{"compound": "SnSiO₄", "space_group": "I4₁/amd, #141", "method": "PBEsol", "unit cell volume [Å³]": 256.9, "number of atoms in the cell": 24, "volume per atom [Å³]": 10.70}